{"formula": "Zn6SeSTe4", "sg": "I222", "case": "-0.8% biaxial strain in the (010) plane", "xc": "HSE06 hybrid DFT", "distance from sulfur to the furthest atom in its first coordination sphere [Å]": 2.448, "out-of-plane strain normal to (010) [%]": 0.647}